Computed values

crystal, space group, case, functional, volume [Å3/atom]
tetragonal GdYb4O5, No. 139, -, r²SCAN, 13.8
tetragonal B2NP, No. 115, uniaxial strain ε = +4.5% along [001], PET-MAD-S 1.6 (machine-learned potential), 9.0